formula & symmetry & system & theory & result \\
\hline
ordered HfS₁.₅Se₀.₅ & C2/m & - & rev-vdW-DF2 & formation energy -1.62 eV per atom \\
YAlTe₃ & Ama2 & - & HSE06 hybrid DFT & theoretical layer band gap 1.67 eV \\
LaTiP₂ & R3̄m & - & PET-OMAD-S (machine-learned potential) & lowest optical phonon at the zone centre (negative if imaginary) 141.4 cm⁻¹ \\
Pd7SbTe2 & I4/mmm & - & r2SCAN meta-GGA & permittivity at 633 nm (ε1) -5.0; permittivity at 633 nm (ε2) 8.2 \\
NaAgTiF₆ & P312 & - & SevenNet-l3i5+D3(BJ) (machine-learned potential) & shear modulus (Hill average) 10.75 GPa; Young's modulus (Hill average) 28.98 GPa; elastic constant C11 56.78 GPa; elastic constant C12 35.74 GPa; elastic constant C13 20.65 GPa; elastic constant C33 34.64 GPa \\
Ni₂AuIn₂ & P3m1 & at 4 GPa & DFT-LDA & density of states within about 0.2 eV of the Fermi level 0.503 states/eV per atom \\
cubic BaSe(100)/hexagonal MoTe₂(0001) heterointerface & - & - & r²SCAN+rVV10 with HSE06 band edges & valence offset (film less substrate) -0.0930 eV; conduction offset (film less substrate) 1.37 eV \\
SrPd₂SnSb & P4/nmm & - & r2SCAN meta-GGA & field gradient Vzz (Sb) 4.27 ×10²¹ V/m²; field gradient's asymmetry (Sb) 0.00; quadrupole coupling size (Sb) 56.0 MHz; highest NQR line (Sb) 16.8 MHz \\
V2NiAu & P4/mmm & - & vdW-DF-C09 & density of states within about 0.4 eV of the Fermi level 1.047 states/eV per atom \\
junction between BiScO₃ and AgTaO₃, coherently strained to (001)-oriented BiScO₃ & - & - & a dielectric-dependent hybrid+SOC & hole barrier from the first layer into the second 0.005 eV; theoretical first layer's gap 3.488 eV; theoretical second layer's gap 3.183 eV \\
Ag₂BiIF₄ & P4/mmm & - & HSE06 hybrid DFT & net magnetic moment 0.00 μB per atom \\
AgPb₂IBr₄ & C2/m & - & r²SCAN+rVV10 & formation energy -0.83 eV per atom \\